Calculated properties

When cubic U$_4$FeGa$_{12}$ (space group Im$\bar{3}$m, cubic) is calculated with r²SCAN, the largest spin moment within a sphere is 2.36 μB.
When tetragonal ZnSiAs$_2$(110) with a face-centered cubic Ac(110) overlayer is calculated with r2SCAN+rVV10 with HSE06 band edges (remark: this method failed a lab check: a barrier's change between two metals on one substrate), the electron barrier is 0.76 eV and the hole barrier is 0.94 eV.
When cubic Ca$_3$BiN(110)/monoclinic La$_2$SiO$_5$(100) is calculated with r2SCAN+rVV10 with HSE06 band edges, the valence offset (film less substrate) is 4.35 eV and the conduction offset (film less substrate) is -1.19 eV.
We ran r²SCAN on cubic BaNiAl (space group P2$_1$3, cubic) (remark: metallic, and in good metals electrons carry most of the heat) and found that its bulk over shear modulus is 4.15, its longitudinal sound speed is 3.54 km/s, its transverse sound speed is 1.51 km/s, its mean sound speed is 1.71 km/s, its Debye temperature is 173 K and its minimum lattice thermal conductivity is 0.42 W/(m K).
When ZnCrN2 (space group Pna21) is calculated with r²SCAN, the volume is 11.2 Å³/atom.
We ran r2SCAN+rVV10 on tetragonal Ba$_4$SnP$_4$ (space group P4$_2$/nmc, tetragonal) (at 600 K) and found that its lattice thermal conductivity is 0.88 W/(m K), its isotopically pure lattice thermal conductivity is 0.88 W/(m K), its lattice thermal conductivity in 100 nm grains is 0.66 W/(m K), its lattice thermal diffusivity is 0.70 mm²/s, its isochoric heat capacity is 1.25 MJ/(m³ K) and its heat capacity weighted anharmonic linewidth percent of frequency is 6.7.
When orthorhombic Li$_2$CuN (space group Pnma, orthorhombic) is calculated with r²SCAN, the distance to the next valence band is 0.00 eV.
When SrPbZn2F8 (space group I-4) is calculated with r2SCAN shifted to the HSE06 gap, the onset of direct absorption at 1 per μm is 6.56 eV, the calculated onset above band gap is 0.01 eV, the onset of direct absorption at 10 per μm is 6.69 eV, the direct absorption at 589 nm is 0.00 per μm and the efficiency of an ideal solar cell 0.5 μm thick by direct absorption is 0.0 %.
When orthorhombic YGaTe$_3$ (space group Cmc2$_1$, orthorhombic) is calculated with PET-OMat-S+D3(BJ) (machine-learned potential), the lowest optical phonon at the zone centre (negative if imaginary) is 27.34 cm⁻¹.
When a Si dopant on a Zr site paired with a Sr dopant on a Zr site ($\mathrm{Si_{Zr}}$–$\mathrm{Sr_{Zr}}$) in monoclinic ZrO$_2$ (space group P2$_1$/c, monoclinic) is calculated with r²SCAN (remark: the host may rearrange around Si_Zr–Sr_Zr(0); a level of Si_Zr–Sr_Zr may be missing), the transition level above valence band (0/-2) is 0.89 eV.
We ran PBE on Dy-211 (BaDy$_2$CuO$_5$) (remark: of the electrons alone, at long wavelengths) and found that its refractive index is 2.54 and its birefringence is 0.519.
When tetragonal In$_2$Au$_4$SbBi (space group I4/mmm, tetragonal) is calculated with PBEsol (remark: doubtful: it relaxed to a cell whose proportions differ from the given one's by over 8%), the density of states within about 0.4 eV of the Fermi level is 0.416 states/eV per atom.